DFT results

CaSb [P63/mmc], (10-10) surface, 4.1 Å film; MS-PBEl; workfunction: 2.73 eV
Hf8C5N3 [R-3m], (01-12) surface, top layer Hf4C2N2, then Hf4C3N; r2SCAN meta-GGA; workfunction: 2.76 eV
RhRuS4 (rhodium ruthenium sulfide) [P21/c], (010) surface, top layer 2 S, then RhRu; r2SCAN meta-GGA; workfunction: 4.66 eV
TcCoGe4 (technetium cobalt germanide) [I4/mcm], (102) surface, no spin; r2SCAN meta-GGA; workfunction: 4.69 eV